{"formula": "Sc2PI3", "sg": "P4/mmm", "xc": "BLYP", "unit cell volume [Å³]": 191.8, "number of formula units Z": 1}
{"formula": "CoTeO3", "sg": "Pnma", "xc": "r2SCAN+rVV10", "unit cell volume [Å³]": 235.8, "number of formula units Z": 4}
{"formula": "Co2Ta2GeSi", "sg": "Pmc2_1", "xc": "vdW-DF2", "unit cell volume (12 atoms) [Å³]": 174.0, "volume per atom [Å³]": 14.50}
{"formula": "cubic perovskite HfSrO3", "xc": "PBE", "unit cell volume [Å³]": 71.80, "number of atoms in the cell": 5}